DFT results

Compound	Symmetry	System	Method	Remark	Result
Rb2NiAs2	Cmcm	-	r2SCAN+rVV10	-	elastic modulus c44 17.8 GPa; elastic modulus c55 12.4 GPa; elastic modulus c66 16.1 GPa
MnNpBr5	C2/c	-	r2SCAN+U+rVV10 shifted to the HSE06 gap	-	direct absorption edge (α = 1 μm⁻¹) 3.67 eV; calculated onset energy in excess of the band gap Eg 0.19 eV; direct absorption edge (α = 10 μm⁻¹) 4.78 eV; coefficient of direct absorption for 589 nm light 0.00 per μm; ideal solar cell efficiency η (thickness L = 0.5 μm, direct absorption) 0.6 %
CsSrHgI5	C2/c	-	r2SCAN+rVV10	-	energy above hull (E_hull) 52 meV per atom; cohesive energy 2.61 eV per atom; ρ 4.57 g/cm^3; formation energy with SOC -1.262 eV per atom
LaYZn2Ga2	P-3m1	-	HSE	doubtful: it includes the strain energy of another functional's geometry	ΔEf -0.7 eV per atom
largely disordered Cd3Pt on top of ZrO2	-	-	r2SCAN with HSE06 band edges	a learned potential made the glass; doubtful	p-type barrier height 3.888 eV
La2Ni4AgSn3	P-4m2	-	r²SCAN	-	density of states at the Fermi level 0.71 per eV per atom
MgScMoO4	Imma	-	r2SCAN+U	-	Mg–O nearest-neighbor distance 2.00 Å; Sc–O nearest-neighbor distance 2.11 Å; Mo–O nearest-neighbor distance 2.14 Å
Nb2Mo2CN2	Imm2	-	HSE	-	ΔEf -0.6 eV per atom
karrooite (magnesium dititanate)	-	+3.6% shear strain between [010] and [100]	r²SCAN	-	mean nearest-neighbor separation 1.889 Å; minimum first-shell distance around O 1.812 Å; largest O–ligand distance in the first coordination shell 2.194 Å
melt-quenched amorphous Hf0.7La0.3O0.74N0.74	-	-	r2SCAN+rVV10	a learned potential made the glass; this method failed its lab check; its conductivities tend to be low	Allen-Feldman thermal conductivity at 600 K 0.871 W/m·K
Hf3NiRhPdAl3	P-6	-	r²SCAN	metallic, and in good metals electrons carry most of the heat	K/G 2.16; P-wave velocity VP 5.11 km/s; speed of sound (transverse waves) 2.74 km/s; average sound velocity 3.06 km/s; Debye characteristic temperature 357 K; minimum lattice thermal conductivity 0.91 W/m·K
CaCu3Ga2(201) slab	Cmmm	-	r²SCAN	-	workfunction 4.0 eV
Cs3KRu2O8	P-3m1	recoil-free γ-ray resonance absorption by ruthenium-99	r²SCAN	-	Ru isomer shift δ (vs. Ru metal) 0.45 mm/s; Ru quadrupole coupling constant 0.09 mm/s; EFG Vzz (Ru) 1.22 ×10²¹ V/m²; asymmetry parameter of the electric field gradient at Ru 0.02
MgYSc4	P4/mmm	(110) surface, 9.4 Å film	HSE	-	calculated bandgap 0.0 eV
GdV0.125Ti0.875O3	Pnma	substitutionally disordered alloy	r2SCAN+U	-	alloy formation energy relative to the end members -0.7 meV per atom; interaction parameter of mixing Ω_mix -0.033 eV per shared site; total spin moment per atom 1.18 Bohr magnetons per atom; ρ 7.12 g/cm^3; relative volume deviation from Vegard's law 0.0 %
MnCo2Al4	R-3m	-	LDA+SOC	not the ground state	magnetic moment per atom 0.4 Bohr magnetons per atom
AgAu2SiTe4	I-42m	-	r2SCAN+rVV10	-	plasma energy ħω_p 2.86 eV; vF,rms 3.75 ×10⁵ m/s; ρ·λ 25.4 ×10⁻¹⁶ Ω m²; smallest principal plasma frequency 2.72 eV; maximum plasma energy ħω_p 2.93 eV; product of resistivity and electron mean free path along the most favourable axis 22.8 ×10⁻¹⁶ Ω m²
Rb2Al2Sb2O7	P-3m1	at 300 K	r²SCAN	-	upper cut-off frequency enclosing 50% of the integrated spectral thermal conductivity κ(ω) 55 cm-1; upper cut-off frequency enclosing 90% of the integrated spectral thermal conductivity κ(ω) 146 cm-1
Fe2MnAl(001) slab	I4mm	2 Fe termination above MnAl and, on the other side, MnAl termination above 2 Fe	r²SCAN	-	γ_avg 1.99 J m⁻²; tensile surface stress averaged over both faces and all in-plane directions 1.3 N/m
FrYSe2	R-3m	-	HSE	-	CBM effective mass 0.45 mₑ
NiSn	P213	-	HSE	-	lowest optical phonon frequency at Γ (imaginary shown as negative) 68.89 cm-1
Fe11Co5	P4/mmm	neutral Fe vacancy (site 2 of 4), 32-atom cell	r²SCAN	-	mean outward displacement of first-shell atoms from the defect site -0.082 Å; maximum displacement of a host atom from its unrelaxed position 0.082 Å
In3GaP4	P-43m	-	r²SCAN	-	pressure coefficient of the highest-frequency mode 5.4 cm-1/GPa; Gruneisen parameter of the highest phonon mode 1.16; minimum mode Grüneisen parameter for frequencies at or above 50 cm-1 -1.2; K 72 GPa
stannite-type Ag2ZnGeSe4	-	-	GW (G0W0@r2SCAN)	-	calculated bandgap 0.8 eV